Simulation summary

At the r2SCAN+rVV10 level, amorphous Si58B42 oxide (remark: a learned potential made the glass; the cells have voids) shows a mean Born charge of B of 2.23 e, a mean Born charge of O of -1.57 e and a mean Born charge of Si of 3.24 e.

At the DFT (r2SCAN) level, Y2Pd4P3 (I-4m2) shows a plasma frequency of 2.89 eV, a Fermi-surface rms average of v_F of 5.07 ×10⁵ m/s, a ρ·λ of 33.6 ×10⁻¹⁶ Ω m², a minimum plasma frequency of 0.88 eV, a maximum plasma frequency of 3.48 eV and a product of resistivity and electron mean free path along the most favourable axis of 23.4 ×10⁻¹⁶ Ω m².

At the r2SCAN+rVV10 with HSE06 band edges level, Te on I's site in Rb2K2OI2 (I4/mmm) (in the growth that favours it most) (remark: further charges may be stable) shows a formation energy (charge 0, Fermi level at VBM) of 0.66 eV and a formation energy (charge -1, Fermi level at VBM) of 1.61 eV.

At the r2SCAN+rVV10 with HSE06 band edges level, a H interstitial (H_i) in antifluorite K2PtCl6 (at the chemical potential limit most favorable to the defect) shows an energy of defect formation with the Fermi level at the gap centre of 1.04 eV.

According to SevenNet-l3i5 (machine-learned potential), Li2MgCoN2 (R3m) (remark: not the ground state) has a C44 of 85.75 GPa, a Poisson's ratio (Hill) of 0.235, an aggregate compressional wave velocity V_P of 7.054 km/s, a polycrystalline transverse sound velocity of 4.150 km/s and a θ_D^el of 643.1 K.

At the HSE12s level, a two-dimensional structure of Li2TeI6 (R-3) (2 monolayers) shows a surface electron affinity (EA) of 4.17 eV.

At the PBE0 level, a H interstitial neighboring a substitutional Mg impurity at the Hf site (H_i–Mg_Hf) in ordered Hf0.5Zr0.5O2 (Pc) (alloy with ordered site occupancy) shows an association energy for Mg_Hf′′ + H_i^{•} -> (Mg_Hf–H_i)′ (positive = bound) of 0.80 eV and an association energy for Mg_Hf′′ + H_i′ -> (Mg_Hf–H_i)′′′ (positive = bound) of -0.05 eV.

At the DFT (r2SCAN) level, HfTi2Sn (P4/mmm) shows a lightness in the CIE L*a*b* color space of 76, a CIELAB a* (+ red, − green) of 3, a CIELAB b* (+ yellow, − blue) of 4 and a CIE 1976 a,b chroma of 5.

According to DFT (r2SCAN), Pd3Au2Al4 (C2/m) has a lightness in the CIE L*a*b* color space of 72, a CIELAB a* (+ red, − green) of 9, a CIELAB b* (+ yellow, − blue) of -3 and a CIE 1976 a,b chroma of 9.

At the DFT (r2SCAN) level, a configurationally random alloy of Bi0.875Sc0.125VO4 (I41/amd) shows an avg. NN spacing (Sc–O) of 2.29 Å and an avg. NN spacing (Bi–O) of 2.44 Å.

At the r2SCAN+U+rVV10 level, Cs2KCu2Br6 (C2/m) shows a shortest Cu–Br bond length of 2.32 Å, a shortest K–Br bond length of 3.17 Å and a shortest Cs–Br bond length of 3.60 Å.

At the r2SCAN+rVV10 level, hexagonal YSi2 (10-10) on top of ZnSnP2 (100) (remark: this method failed a lab check: work of separation) shows a work of separation of 1.49 J m⁻².

At the hybrid DFT (HSE06) level, a substitutional In impurity at the Si site (In_Si) in MgCu2SiSe4 (Pmn21) (1 of 4 replaced) shows a substitution energy E_sub of 0.71 eV.

According to hybrid DFT (HSE06), BaLaAgSeS2 (Cmcm) has a computed E_g (direct) of 2.71 eV and a computed band-gap energy (incl. SOC) of 2.49 eV.

At the r2SCAN+U+rVV10 level, Cs2HgFeBr6 (I4/mmm) shows a distance to the convex hull of 40 meV/atom, a theoretical density of 4.93 g/cm3 and a ΔH_f (incl. SOC) of -1.244 eV per atom.

According to r2SCAN+rVV10, RbPdUS3 (Cmcm) has an electron effective mass along a of 2.8 m_0, a m_e* along b of 24 m_0 and an electron effective mass m_e* along the c direction of 27 m_0.

According to DFT (r2SCAN), CuGaAl2 (Cmcm) has a plasma frequency of 8.18 eV, a Fermi-surface rms average of v_F of 10.8 ×10⁵ m/s, a ρ·λ of 8.52 ×10⁻¹⁶ Ω m², a minimum plasma frequency of 7.10 eV, a maximum plasma frequency of 8.73 eV and a product of resistivity and electron mean free path along the most favourable axis of 7.73 ×10⁻¹⁶ Ω m².

At the DFT (r2SCAN) level, a neutral S vacancy in GeNb3S6 (P63/mcm) (S-rich) shows an E_f of 3.32 eV.

At the DFT (r2SCAN) level, Ca3Ni2Sn4 (C2/m) shows an absorptive part of the interband relative permittivity at 3 eV of 13 and an absorptive part of the interband relative permittivity at 5 eV of 7.0.

At the DFT (r2SCAN) level, Li2PrIrH8 (P-3m1) shows a formation energy of -0.55 eV per atom.

According to r2SCAN+rVV10, AgIn3As2S2 (P-4m2) has a root-mean-square displacement of Ag along one axis at 0 K of 0.058 Å, a root-mean-square displacement of In along one axis at 0 K of 0.043 Å, a root-mean-square displacement of As along one axis at 0 K of 0.043 Å and a root-mean-square displacement of S along one axis at 0 K of 0.055 Å.

According to DFT (r2SCAN), MnNi5Al (P4/mmm) (remark: not the ground state; doubtful) has a bulk modulus of 154 GPa.

According to HSE06 + spin-orbit coupling, Al0.125Ga0.875As0.625Sb0.375/In0.4375Al0.125Ga0.4375As on InP(001) has a conduction-band offset (In0.4375Al0.125Ga0.4375As minus Al0.125Ga0.875As0.625Sb0.375) of -0.307 eV, a valence-band offset (Al0.125Ga0.875As0.625Sb0.375 minus In0.4375Al0.125Ga0.4375As) of 0.335 eV, a computed band gap of Al0.125Ga0.875As0.625Sb0.375 of 0.809 eV and a computed band gap of In0.4375Al0.125Ga0.4375As of 0.837 eV.

According to PBE+D3, Ni3(BO3)2 (Pnnm) (remark: D3 may have made this false) has a clamped-ion dielectric permittivity ε(∞) of 6.42.